DFT results

Compound; Symmetry; Functional; F_vib(50 K) [meV atom⁻¹]; F_vib(100 K) [meV atom⁻¹]; F_vib(200 K) [meV atom⁻¹]; F_vib(298 K) [meV atom⁻¹]; F_vib(600 K) [meV atom⁻¹]; F_vib(1000 K) [meV atom⁻¹]
tetragonal MgInGaS4; #82; r2SCAN meta-GGA; 41; 38; 22; -3; -122; -337
monoclinic SrP3; #12; r2SCAN meta-GGA; 43; 40; 25; 0.0; -116; -328
Ta2GaC MAX phase; #194; r2SCAN meta-GGA; 51; 48; 33; 9; -104; -310
triclinic arsenic triselenide (As2Se3); #2; r²SCAN+rVV10; 25; 19; -7; -43; -199; -465
tetragonal YCr2Si2; #139; r2SCAN meta-GGA; 44; 42; 30; 8; -99; -300
monoclinic RbKTl2O2; #8; r2SCAN meta-GGA; 27; 20; -5; -41; -195; -458
paratellurite (tellurium dioxide); -; r2SCAN meta-GGA; 59; 57; 45; 24; -75; -263
tetragonal KSrAsO4·8H2O; #109; r2SCAN meta-GGA; 194; 193; 186; 174; 112; -12
tetragonal BaAg2Ta2O7; #139; r2SCAN meta-GGA; 52; 49; 34; 10; -102; -307
trigonal Rb2LiNiCl6; #164; r²SCAN+U+rVV10; 27; 21; -2; -37; -186; -444
monoclinic C4H12O3P2; #15; r²SCAN+rVV10; 216; 215; 209; 199; 149; 45
cubic Ce2Ac2O7; #227; r2SCAN meta-GGA; 48; 45; 31; 9; -100; -303